DFT results

r2SCAN with spin–orbit coupling gives tetragonal Zr2Ni2InBi [I-42d, #122] (remark: The undoped crystal's own electrons and holes change the coefficient by 10 μV/K or more up to 10¹⁹ per cm³ at 600 K and up to 10²⁰ at 900 K, and the second set's often at heavier doping and lower temperature too. Those values, of which some even have their sign reversed, hang on the gap, and on giving electrons and holes the same relaxation time. HSE06 gives these bands a gap of 0.50 eV) an undoped Seebeck coefficient at room temperature of -269 uV/K, an undoped Seebeck coefficient at 600 K of -174 uV/K and an undoped Seebeck coefficient at 900 K of -161 uV/K.
r2SCAN with spin–orbit coupling gives monoclinic AgZnGaTe3 [Cm, #8] (remark: The undoped crystal's own electrons and holes change the coefficient by 10 μV/K or more up to 10¹⁸ per cm³ at 600 K and up to 10¹⁹ at 900 K, and the second set's often at heavier doping and lower temperature too. Those values, of which some even have their sign reversed, hang on the gap, and on giving electrons and holes the same relaxation time. r2SCAN usually makes a gap too narrow. HSE06 gives these bands a gap of 0.83 eV) a S (undoped, third-best conducting axis, 300 K) of -732 uV/K, a S (undoped, third-best conducting axis, 600 K) of -452 uV/K and a S (undoped, third-best conducting axis, 900 K) of -338 uV/K.
r2SCAN with spin–orbit coupling predicts that monoclinic ZnSiAsP [Cc, #9] has an intrinsic Seebeck coefficient along the direction of highest electrical conductivity at 900 K of -18 uV/K, a 900 K undoped thermopower along the axis of second-highest σ of -160 uV/K and a S (undoped, third-best conducting axis, 900 K) of -126 uV/K.
r2SCAN with spin–orbit coupling gives monoclinic BeGeAsP [Cc, #9] (remark: The undoped crystal's own electrons and holes change the coefficient by 10 μV/K or more up to 10¹⁸ per cm³ at 900 K, and the second set's often at heavier doping and lower temperature too. Those values hang on the gap, and on giving electrons and holes the same relaxation time. r2SCAN usually makes a gap too narrow. HSE06 gives these bands a gap of 1.33 eV) an intrinsic Seebeck coefficient along the direction of highest electrical conductivity at 600 K of 185 uV/K, an intrinsic Seebeck coefficient along the direction of highest electrical conductivity at 900 K of 110 uV/K, a 600 K undoped thermopower along the axis of second-highest σ of -105 uV/K, a 900 K undoped thermopower along the axis of second-highest σ of -32 uV/K, a S (undoped, third-best conducting axis, 600 K) of 14 uV/K and a S (undoped, third-best conducting axis, 900 K) of 84 uV/K.
HSE06 with spin–orbit coupling gives tetragonal Ba2LaZn2TaO8 [P4/mmm, #123] an intrinsic Saa(600 K) of -308 uV/K and an intrinsic Saa(900 K) of -197 uV/K.
r2SCAN with spin–orbit coupling gives triclinic Ba4VN4 [P-1, #2] (remark: The undoped crystal's own electrons and holes change the coefficient by 10 μV/K or more up to 10¹⁹ per cm³ at 300 K, up to 10²⁰ at 600 K and up to 10²⁰ at 900 K, and the second set's often at heavier doping and lower temperature too. Those values, of which some even have their sign reversed, hang on the gap, and on giving electrons and holes the same relaxation time. r2SCAN usually makes a gap too narrow. HSE06 gives these bands a gap of 0.36 eV) an undoped Seebeck coefficient at room temperature of -42 uV/K, an undoped Seebeck coefficient at 600 K of -13 uV/K and an undoped Seebeck coefficient at 900 K of -9 uV/K.
r2SCAN with spin–orbit coupling predicts that orthorhombic MoCr2Si6 [C222, #21] (remark: The undoped crystal's own electrons and holes change the coefficient by 10 μV/K or more up to 10¹⁹ per cm³ at 600 K and up to 10²⁰ at 900 K, and the second set's often at heavier doping and lower temperature too. Those values hang on the gap, and on giving electrons and holes the same relaxation time. HSE06 gives these bands a gap of 1.10 eV) has a Seebeck coefficient along c at zero doping and T = 300 K of 320 uV/K, a Seebeck coefficient along c at zero doping and T = 600 K of 312 uV/K and a Seebeck coefficient along c at zero doping and T = 900 K of 318 uV/K.
HSE06 with spin–orbit coupling gives orthorhombic BaLaCuSe3 [Cmcm, #63] an undoped Seebeck coefficient at 900 K of -445 uV/K.